Crystal	Space group	Theory	Result
Li₆Sb₂S₇	C2/m, No. 12	r2SCAN	Bader partial charge averaged over Li sites 0.90 e; Bader partial charge averaged over Sb sites 1.52 e; Bader partial charge averaged over S sites -1.20 e
FrAu3S2	P-3m1	r2SCAN+rVV10	Bader partial charge averaged over Fr sites 0.84 e; Bader partial charge averaged over Au sites 0.03 e; Bader partial charge averaged over S sites -0.47 e
HoD3-type terbium(III) hydride	-	r2SCAN	Bader partial charge averaged over Tb sites 1.88 e; Bader partial charge averaged over H sites -0.63 e
Y2Ti4Co3N3	C2/c	r2SCAN	Bader partial charge averaged over Y sites 1.66 e; Bader partial charge averaged over Ti sites 1.47 e; Bader partial charge averaged over Co sites -1.21 e; Bader partial charge averaged over N sites -1.86 e